DFT results

Q: What does r²SCAN+SOC give for Mo2AuC in P6_3/mmc, hexagonal?
A: The unit cell volume is 111.4 Å³ and the number of formula units Z is 2.